DFT results

hexagonal PdTe (101̄0) on top of cubic La₂O₃ (110) / r2SCAN+rVV10 with HSE06 band edges (remark: this method failed a lab check: a barrier's change between two metals on one substrate) / Ec − EF at the interface 2.48 eV / EF − Ev at the interface 2.43 eV
Cmcm ZrSi(111) on Fm-3m ZrO2(111) / r2SCAN+rVV10 with HSE06 band edges (remark: this method failed a lab check: a barrier's change between two metals on one substrate) / Ec − EF at the interface 0.77 eV / EF − Ev at the interface 4.22 eV
P63/mmc Pr(0001) on P63/mmc AgAlO2(11-20) / r2SCAN+rVV10 with HSE06 band edges (remark: this method failed a lab check: a barrier's change between two metals on one substrate; 4f levels left out) / Ec − EF at the interface 0.51 eV / EF − Ev at the interface 2.37 eV
β-Ga₂O₃ (001) with a Ti₅Ge₃ overlayer / r2SCAN with HSE06 band edges (remark: this method failed its lab check) / Ec − EF at the interface -0.04 eV / EF − Ev at the interface 4.22 eV
monolayer MoTe2 on ZrTe2 / r2SCAN+rVV10 with HSE06 band edges (remark: this method failed a lab check: a barrier's change between two contacts, against spectra) / Ec − EF at the interface 1.17 eV / EF − Ev at the interface 0.210 eV
Fm-3m Au(111) on Fm-3m Cs2PtCl6(111), fit 2 / r2SCAN+rVV10 with HSE06 band edges (remark: this method failed a lab check: a barrier's change between two metals on one substrate) / Ec − EF at the interface 0.568 eV / EF − Ev at the interface 2.59 eV
Pt (001) on a TiO2-terminated SrTiO₃ (001) substrate / r2SCAN+rVV10 with HSE06 band edges / Ec − EF at the interface 0.91 eV
Au(001) on PbWO4(101) (scheelite structure) / r2SCAN+rVV10 with HSE06 band edges / Ec − EF at the interface 2.58 eV
Fm-3m Ir2P(111) on P21/m Zn3Mo2O9(001) / r2SCAN+rVV10 with HSE06 band edges (remark: this method failed a lab check: a barrier's change between two metals on one substrate) / Ec − EF at the interface 1.84 eV / EF − Ev at the interface 2.56 eV
Pt3In on AlN(000-1) / r2SCAN with HSE06 band edges (remark: this method failed its lab check) / Ec − EF at the interface 3.74 eV / EF − Ev at the interface 1.87 eV
Si (111) with a CoSi overlayer, with As segregation / r2SCAN with HSE06 band edges (remark: this method failed its lab check) / Ec − EF at the interface 0.18 eV / EF − Ev at the interface 0.94 eV
Au5Sn on H-terminated diamond(110) / r2SCAN with HSE06 band edges (remark: this method failed its lab check) / Ec − EF at the interface 4.92 eV / EF − Ev at the interface 0.38 eV
LaGa2 on AlP(110) / r2SCAN with HSE06 band edges (remark: this method failed its lab check) / Ec − EF at the interface 0.65 eV / EF − Ev at the interface 1.60 eV
P63/mmc Ru(0001) on P212121 BeO2H2(101) / r2SCAN+rVV10 with HSE06 band edges (remark: this method failed a lab check: a barrier's change between two metals on one substrate) / Ec − EF at the interface 2.77 eV / EF − Ev at the interface 4.84 eV
GaSb (110) with a TiN overlayer / r2SCAN with HSE06 band edges (remark: this method failed a lab check: a barrier's change between two contacts on one III–V crystal; this method failed a lab check: a barrier's change between two nitrides or other such compounds on Si or Ge) / Ec − EF at the interface 0.51 eV / EF − Ev at the interface 0.03 eV
GaN channel with an amorphous Ti₀.₉Ba₀.₁O₁.₉ dielectric / r2SCAN with hybrid band edges (remark: a learned potential made the glass; this method failed a lab check: barrier for electrons) / conduction band offset (insulator relative to the semiconductor) 0.873 eV
CdTe (110) with a Ta₂AlC overlayer / r2SCAN with HSE06 band edges (remark: this method failed its lab check) / Ec − EF at the interface -0.47 eV / EF − Ev at the interface 1.71 eV
AlGaN₂ (101̄0) with a Ti₅Si₃ overlayer / r2SCAN with HSE06 band edges (remark: this method failed its lab check) / Ec − EF at the interface 1.30 eV / EF − Ev at the interface 2.88 eV
trigonal Sc₂C (011̄1) on top of hexagonal MnTe (101̄0) / r2SCAN+rVV10 with HSE06 band edges (remark: this method failed a lab check: a barrier's change between two metals on one substrate) / Ec − EF at the interface 0.290 eV / EF − Ev at the interface 0.775 eV
AlN (0001) with a MnZn₃ overlayer / r2SCAN with HSE06 band edges (remark: this method failed its lab check) / Ec − EF at the interface 2.51 eV / EF − Ev at the interface 3.10 eV
fcc Pt (111) on top of ε-ZnO₂H₂ (001), fit 2 / r2SCAN+rVV10 with HSE06 band edges (remark: this method failed a lab check: a barrier's change between two metals on one substrate) / Ec − EF at the interface 2.48 eV / EF − Ev at the interface 2.45 eV
Ga₂AsP (110) with a Ni₂B overlayer / r2SCAN with HSE06 band edges (remark: this method failed its lab check) / Ec − EF at the interface 1.02 eV / EF − Ev at the interface 0.78 eV
rhombohedral Zr₃O (101̄1) on top of cubic ZnS (110) / r2SCAN+rVV10 with HSE06 band edges (remark: this method failed a lab check: a barrier's change between two metals on one substrate) / Ec − EF at the interface 1.20 eV / EF − Ev at the interface 2.20 eV
amorphous Ge0.9Si0.1O2 on 4H-SiC / r2SCAN with hybrid band edges (remark: a learned potential made the glass; this method failed a lab check: barrier for electrons) / conduction band offset (insulator relative to the semiconductor) 0.194 eV